DFT results

crystal	symmetry	theory	spontaneous magnetization [T]	spin polarization of the density of states at the Fermi level [%]
LaCoRhAs2	P4/nmm	r2SCAN meta-GGA	0.14	-13
Pd13Ag3	Amm2	r2SCAN meta-GGA	0.16	-47